- Y4Si2O7S3 (space group I41/amd), Cr-for-Y substitution (Cr_Y), 16g (0.17, 0.42, 0.88): r2SCAN with HSE06 band edges zero-phonon line (ZPL) for hole capture at q = -1 1.85 eV, E_rel (h⁺ capture at q = -1) 0.83 eV, average phonon energy for hole capture in charge state -1 50 meV, lower bound to the Huang-Rhys S factor for hole capture at a centre in charge state -1 16.5, classical barrier height E_b for nonradiative h⁺ capture at q = -1 0.31 eV, emission peak energy for radiative hole capture in charge state -1 1.01 eV
- GaAl3Sb4 (space group P-43m), vacant Ga site (Vac_Ga): r2SCAN+rVV10 with HSE06 band edges (remark: further charges may be stable) zero-phonon line (ZPL) for hole capture at q = -2 0.57 eV, E_rel (h⁺ capture at q = -2) 0.09 eV, average phonon energy for hole capture in charge state -2 21 meV, lower bound to the Huang-Rhys S factor for hole capture at a centre in charge state -2 4.3, classical barrier height E_b for nonradiative h⁺ capture at q = -2 0.61 eV, emission peak energy for radiative hole capture in charge state -2 0.47 eV
- AgAl3As2Se2 (space group P-4m2), Se-on-Al antisite defect (Se_Al), crystallographic site 1d, (x, y, z) = (0, 0, 0.5): r2SCAN with HSE06 band edges zero-phonon line (ZPL) for hole capture at q = -1 1.12 eV, E_rel (h⁺ capture at q = -1) 0.24 eV, average phonon energy for hole capture in charge state -1 23 meV, lower bound to the Huang-Rhys S factor for hole capture at a centre in charge state -1 10.2, classical barrier height E_b for nonradiative h⁺ capture at q = -1 0.83 eV, emission peak energy for radiative hole capture in charge state -1 0.88 eV
- Mg3Se2S (space group Cc), Fe-for-Mg substitution (Fe_Mg), Wyckoff position 4a (0.0, 0.24, 0.51): r2SCAN+rVV10 with HSE06 band edges 0–0 transition energy for electron capture starting from charge state +1 2.35 eV, lattice reorganization energy λ (e⁻ capture, initial q = +1) 0.37 eV, mean phonon energy E_ph for capture of an electron by the +1 charge state 36 meV, lower limit on the Huang–Rhys factor for electron capture by a center of charge +1 10.1, classical CC-diagram barrier to nonradiative electron trapping by a defect of charge +1 2.69 eV, luminescence peak if a centre of charge +1 captures an electron radiatively 1.99 eV
- PdSeO4 (space group C2/c), Cl on O's site, site 8f at 0.02 0.23 0.08: r2SCAN with HSE06 band edges 0–0 transition energy for electron capture starting from charge state 0 1.71 eV, lattice reorganization energy λ (e⁻ capture, initial q = 0) 0.38 eV, mean phonon energy E_ph for capture of an electron by the 0 charge state 45 meV, luminescence peak if a centre of charge 0 captures an electron radiatively 1.32 eV, PL band width W(300 K) for electron capture by the 0 state 0.37 eV
- MgCdTe2 (space group P3m1), Te-on-Cd antisite defect (Te_Cd): r2SCAN+rVV10 with HSE06 band edges zero-phonon line (ZPL) for hole capture at q = -1 1.58 eV, E_rel (h⁺ capture at q = -1) 0.91 eV, average phonon energy for hole capture in charge state -1 9 meV, lower bound to the Huang-Rhys S factor for hole capture at a centre in charge state -1 96.9, classical barrier height E_b for nonradiative h⁺ capture at q = -1 0.12 eV, emission peak energy for radiative hole capture in charge state -1 0.67 eV
- RbC4N5 (space group P21/c), S-for-N substitution (S_N), 4e site (0.12, 0.63, 0.91): r2SCAN with HSE06 band edges (remark: further charges may be stable) zero-phonon line (ZPL) for hole capture at q = 0 2.97 eV, E_rel (h⁺ capture at q = 0) 0.63 eV, average phonon energy for hole capture in charge state 0 87 meV, classical barrier height E_b for nonradiative h⁺ capture at q = 0 2.16 eV, emission peak energy for radiative hole capture in charge state 0 2.34 eV
- kyanite (Al2SiO5) (space group P-1), Al-on-Si antisite defect (Al_Si), site multiplicity 2, Wyckoff letter i, coordinates 0.31, 0.29, 0.67: hybrid DFT (HSE06) (remark: further charges may be stable) 0–0 transition energy for electron capture starting from charge state 0 6.69 eV, lattice reorganization energy λ (e⁻ capture, initial q = 0) 1.53 eV, mean phonon energy E_ph for capture of an electron by the 0 charge state 76 meV, lower limit on the Huang–Rhys factor for electron capture by a center of charge 0 20.0, classical CC-diagram barrier to nonradiative electron trapping by a defect of charge 0 4.35 eV, luminescence peak if a centre of charge 0 captures an electron radiatively 5.16 eV
- BaSr3F8 (space group Pm-3m), vacant Sr site (Vac_Sr): r2SCAN with HSE06 band edges (remark: further charges may be stable) 0–0 transition energy for electron capture starting from charge state -1 5.56 eV, lattice reorganization energy λ (e⁻ capture, initial q = -1) 2.65 eV, mean phonon energy E_ph for capture of an electron by the -1 charge state 47 meV, lower limit on the Huang–Rhys factor for electron capture by a center of charge -1 56.3, classical CC-diagram barrier to nonradiative electron trapping by a defect of charge -1 0.80 eV, luminescence peak if a centre of charge -1 captures an electron radiatively 2.91 eV
- TiSn7O16 (space group Immm), F-for-O substitution (F_O), at fractional coordinates (0, 0.19, 0.12), position 8l: r2SCAN with HSE06 band edges (remark: further charges may be stable) zero-phonon line (ZPL) for hole capture at q = 0 2.75 eV, E_rel (h⁺ capture at q = 0) 0.81 eV, average phonon energy for hole capture in charge state 0 76 meV, lower bound to the Huang-Rhys S factor for hole capture at a centre in charge state 0 10.6, classical barrier height E_b for nonradiative h⁺ capture at q = 0 1.17 eV, emission peak energy for radiative hole capture in charge state 0 1.95 eV
- Ba(NO3)Cl (space group Pnma), S-for-Cl substitution (S_Cl): r2SCAN with HSE06 band edges zero-phonon line (ZPL) for hole capture at q = -1 2.88 eV, E_rel (h⁺ capture at q = -1) 1.02 eV, average phonon energy for hole capture in charge state -1 29 meV, lower bound to the Huang-Rhys S factor for hole capture at a centre in charge state -1 35.8, classical barrier height E_b for nonradiative h⁺ capture at q = -1 0.84 eV, emission peak energy for radiative hole capture in charge state -1 1.85 eV
- Li5AlO4 (space group Pbca), Fe-for-Li substitution (Fe_Li), Wyck. 8c, x/a = 0.17, y/b = 0.62, z/c = 0.61: r2SCAN with HSE06 band edges zero-phonon line (ZPL) for hole capture at q = 0 4.53 eV, E_rel (h⁺ capture at q = 0) 1.43 eV, average phonon energy for hole capture in charge state 0 65 meV, lower bound to the Huang-Rhys S factor for hole capture at a centre in charge state 0 22.0, classical barrier height E_b for nonradiative h⁺ capture at q = 0 1.69 eV, emission peak energy for radiative hole capture in charge state 0 3.10 eV
- C-type Sc2O3, P-for-O substitution (P_O): r2SCAN with HSE06 band edges (remark: further charges may be stable) zero-phonon line (ZPL) for hole capture at q = -1 3.32 eV, E_rel (h⁺ capture at q = -1) 0.94 eV, average phonon energy for hole capture in charge state -1 65 meV, lower bound to the Huang-Rhys S factor for hole capture at a centre in charge state -1 14.5, classical barrier height E_b for nonradiative h⁺ capture at q = -1 1.51 eV, emission peak energy for radiative hole capture in charge state -1 2.38 eV
- ZnSc2O4 (space group Fd-3m), O vacancy: r2SCAN with HSE06 band edges (remark: further charges may be stable) zero-phonon line (ZPL) for hole capture at q = +1 3.09 eV, average phonon energy for hole capture in charge state +1 47 meV
- CuScSb2S5 (space group Cmc21), Sb-on-Sc antisite defect (Sb_Sc): r2SCAN+rVV10 with HSE06 band edges (remark: further charges may be stable) 0–0 transition energy for electron capture starting from charge state +2 1.26 eV, lattice reorganization energy λ (e⁻ capture, initial q = +2) 0.31 eV, mean phonon energy E_ph for capture of an electron by the +2 charge state 32 meV, lower limit on the Huang–Rhys factor for electron capture by a center of charge +2 9.7, classical CC-diagram barrier to nonradiative electron trapping by a defect of charge +2 0.74 eV, luminescence peak if a centre of charge +2 captures an electron radiatively 0.95 eV
- Bi3TaO7 (space group P-1), Sn on Bi's site, site 2i at 0.27 0.54 0.87: r2SCAN with HSE06 band edges 0–0 transition energy for electron capture starting from charge state 0 2.61 eV, lattice reorganization energy λ (e⁻ capture, initial q = 0) 1.16 eV, mean phonon energy E_ph for capture of an electron by the 0 charge state 48 meV, lower limit on the Huang–Rhys factor for electron capture by a center of charge 0 24.4, classical CC-diagram barrier to nonradiative electron trapping by a defect of charge 0 0.45 eV, luminescence peak if a centre of charge 0 captures an electron radiatively 1.45 eV